Compound; Functional; Minimum distance across the interface d_min [Å]; Dipole potential step across the interface [eV]
TiSe2(0001) grown on Ag2ZnSnS4(110); r2SCAN+rVV10; 2.62; -0.568